Task: estimate the WC result for Zn3PbTe4 (P-43m).
Answer: volume of the conventional unit cell (Z = 1) 256.4 Å³ and volume per atom 32.05 Å³